DFT results

At the r²SCAN level, SrW6S8 in No. 148 shows a mean Bader charge on strontium atoms of 1.58 e, a mean Bader charge on tungsten atoms of 1.08 e and a mean Bader charge on sulfur atoms of -1.01 e.
According to BEEF-vdW, a (100)-oriented LuAu3 surface in No. 59 (4.9 Å film) (remark: doubtful: it includes the strain energy of another functional's geometry) has a surface energy σ of 0.71 J/m2.
According to r2SCAN+U, CsNiTc2O8 in P-1 has a spontaneous magnetization of 0.055 T and a Fermi-level spin polarization of -100 %.
At the r²SCAN level, La2Pd2Au in No. 65 shows an Au 5d orbital occupancy per atom of 9.6 and a centroid of the occupied Au 5d PDOS (EF = 0) of -4.64 eV.